First-principles data

I4/mmm MoSi2(101) on Fd-3m La2Zr2O7(110) by r2SCAN+rVV10 → shortest film–substrate distance 1.69 Å, interface dipole 2.15 eV
rhombohedral Mn₅O₈ [R3̄m, no. 166] by r2SCAN+U → effective density of states in the valence band at 300 K 7.3e+19 cm^-3, energy offset ΔE to the next same-spin valence band 0.53 eV, separation of the valence-band edges of the two spin channels 0.80 eV
C26H36MnN2O14 [P-1] by r2SCAN+rVV10 shifted to the HSE06 gap → direct absorption onset at α = 1 μm⁻¹ 5.50 eV, theoretical energy difference ΔE (absorption onset minus band gap) 1.48 eV, direct absorption onset at α = 10 μm⁻¹ 5.59 eV, optical absorption coefficient for vertical transitions at a wavelength of 589 nm 0.00 per μm, ideal solar cell efficiency for a 0.5 μm thick absorber with direct absorption only 0.0 %
monoclinic ScAl₃N₄ [Cm, no. 8], Al on the Sc site (AlSc) by DD-RSH-CAM → (+/0) level relative to the valence band maximum 0.73 eV, (+/0) level's depth below the conduction band minimum 4.91 eV